DFT results

r2SCAN+rVV10 and r2SCAN run on tetragonal Al₂BiSe₄ (space group #126) finished: mean longitudinal polar phonon = 23 meV
r2SCAN+rVV10 and r2SCAN run on Sc2GeTe4 (space group C2/m) finished: mean longitudinal polar phonon = 21 meV
r2SCAN meta-GGA run on orthorhombic CuS₃TlZr (space group #63) finished: mean longitudinal polar phonon = 28 meV
r2SCAN meta-GGA run on Na3AgO2 (space group Ibam) finished: mean longitudinal polar phonon = 51 meV
r2SCAN+rVV10 and r2SCAN run on monoclinic ISbTe (space group #12) finished: mean longitudinal polar phonon = 13 meV
r2SCAN meta-GGA run on AgInSiS4 (space group I-4) finished: mean longitudinal polar phonon = 28 meV
r2SCAN meta-GGA run on monoclinic O₂₀Sn₉Ti (space group #12) finished: mean longitudinal polar phonon = 73 meV